Calculations on chalcopyrite ZnSiAs2 in I-42d with ensemble Monte Carlo (on r²SCAN's valleys corrected by HSE06) yield an electron drift velocity under an applied field of 100 kV/cm of 0.77 10⁷ cm/s.
With HSE06, we obtain for Sr2ZnO3 in C2/c a calculated band gap of 4.18 eV.
With r2SCAN, we obtain for Ba2Pt3CuSn4 in P-4m2 a calculated band gap including spin-orbit coupling of 0.00 eV.
With r2SCAN, we obtain for Ag2GaAlO4 in I-4 (temperature: 300 K) a frequency at 50% cumulative lattice thermal conductivity for 100 nm grains of 63 cm⁻¹ and a frequency at 90% cumulative lattice thermal conductivity for 100 nm grains of 272 cm⁻¹.
With HSE06+D3, we obtain for TlLaI in P4/nmm a calculated band gap of 0.00 eV.
Calculations on an Au(100)/Cu2ZnSiTe4(001) stack with r²SCAN+rVV10 (remark: this method failed a lab check: work of separation) yield a work of separation (WoS) of 1.21 J/m².
With r2SCAN, we obtain for MgInRhO4 in P4_122 an energy above the hull (EAH) of 18 meV atom⁻¹, a cohesive energy of the solid of 4.80 eV atom⁻¹ and a mass per unit volume of 6.11 g/cm³.
With r²SCAN+U, we obtain for Ba3Cr2TaO9 in Ama2 an EFG tensor eigenvalue Vzz for Cr of -4.86 ×10²¹ V/m², an EFG asymmetry parameter η at the Cr site of 0.28, a Cr quadrupolar coupling constant CQ (absolute value) of 17.6 MHz, a position of the highest-frequency peak in the chromium NQR spectrum of 8.92 MHz, an EFG tensor eigenvalue Vzz for Ta of 4.19 ×10²¹ V/m² and an EFG asymmetry parameter η at the Ta site of 0.43.
Calculations on a vacant oxygen site in Bi4Ta2O11 in P-1 (atomic position 2i: 0.48, 0.45, 0.69) with HSE06 (remark: further charges may be stable) yield a (2+/0) level relative to the valence band maximum of 2.80 eV and a (2+/0) level's depth below the conduction band minimum of 1.26 eV.
Calculations on Na2AuBi in Cmcm with r²SCAN+rVV10 yield an energy separation between the two highest valence bands of 0.17 eV.
With r²SCAN+rVV10 with HSE06 band edges, we obtain for the Nb3Te(100)/Sr2Sn(100) interface (remark: this method failed a lab check: a barrier's change between two metals on one substrate) a Schottky barrier height for electrons of 0.357 eV and a Schottky barrier height for holes of 0.171 eV.
Calculations on the Sn 3d5/2 core level of Cu2ZnSnS4 in Pmn21 with HSE06 yield a core-electron binding energy (CEBE) measured from the VB top of 483.41 eV.
With r²SCAN+rVV10, we obtain for an InGaN2(110) [wurtzite (10-10)]/TaVO5(100) stack a work of separation (WoS) of 0.47 J/m², a smallest cross-interface atomic separation of 1.97 Å and an interface dipole Δ of -0.83 eV.
Calculations on Fe3B2 in P4/mbm with r2SCAN yield a largest atomic magnetic moment of 2.68 Bohr magnetons, a magnetization of 1.90 T, a spin polarization ratio at the Fermi energy (absolute value) of 32 % and an energy of the lowest non-ferromagnetic order relative to the ferromagnetic state of 126 meV per magnetic atom.
With HSE06, we obtain for the As2Te2Se (0001) surface in R-3m (outermost layer Te, subsurface As, from the bulk band edges) a conduction band minimum below the vacuum level of 4.12 eV.
Calculations on a pair made of substitutional yttrium on the hafnium site and substitutional titanium on the hafnium site in hafnon (HfSiO4) with HSE06 (remark: shallow levels aren't counted) yield a most positive stable net charge of 1 e and a lowest stable net charge of -3 e.
Calculations on La2IrGa8 in P4/mmm with r2SCAN yield an ε2 at 0.5 eV excluding the intraband (Drude) term of 60, an ε2 at 0.75 eV excluding the intraband (Drude) term of 46, an ε2 at 1 eV excluding the intraband (Drude) term of 41, an ε2 at 1.25 eV excluding the intraband (Drude) term of 41, an ε2 at 1.5 eV excluding the intraband (Drude) term of 32 and an ε2 at 2 eV excluding the intraband (Drude) term of 22.
Calculations on Fm-3m Co2MnSi(211) on I4122 CdAs2(100) with r²SCAN+rVV10 yield a smallest cross-interface atomic separation of 2.27 Å and an interface dipole Δ of -0.08 eV.
With r2SCAN, we obtain for TiCoAl in P6_3/mmc an EFG tensor eigenvalue Vzz for Ti of 0.81 ×10²¹ V/m², an EFG asymmetry parameter η at the Ti site of 0.00, a Ti quadrupolar coupling constant CQ (absolute value) of 4.83 MHz, a position of the highest-frequency peak in the titanium NQR spectrum of 1.03 MHz, an EFG tensor eigenvalue Vzz for Co of 1.06 ×10²¹ V/m² and an EFG asymmetry parameter η at the Co site of 0.00.
Calculations on Sr2InBiO2Te3 in Cm with HSE06 yield an avg. 1NN shell distance (In site) of 2.063 Å.
Calculations on substitutional bismuth on the tellurium site (site 2 of 3) in Zn4STe3 in P3m1 (substituted fraction x = 1/12) with PBEsol (remark: doubtful: the moment doesn't fit the electron count, so bands are partly filled on this k-mesh) yield a net spin magnetization integrated over the cell of 0.559 Bohr magnetons and a largest atomic spin magnetic moment of 0.141 Bohr magnetons.
With r2SCAN, we obtain for Mo5Pt4 in I4/mmm a volume of 15.3 Å^3/atom.
With r2SCAN, we obtain for Sc4Bi2O in I4/mmm a volume of 21.1 Å^3/atom.
With r²SCAN+rVV10, we obtain for HgCdTe2 in Cm (temperature: 300 K) a median mean free path of heat carriers of 6.8 nm, a median vg of heat-carrying phonons of 1.2 km/s and a median heat-carrier lifetime of 5.6 ps.